PBEsol run on monoclinic Nb2Ti2CN3 (No. 10) finished: lowest optical phonon at the zone centre (negative if imaginary) = 196.9 cm⁻¹, electron-phonon coupling constant λ = 0.544, electrons' mean free path at 300 K = 4.279 nm